Task: estimate the r²SCAN, Reuss's bound at 300 K result for BaLaCuO2(BO3) (P4bm, No. 100).
Answer: bulk modulus (Reuss bound) at 300 K calculated with r²SCAN 105.3 GPa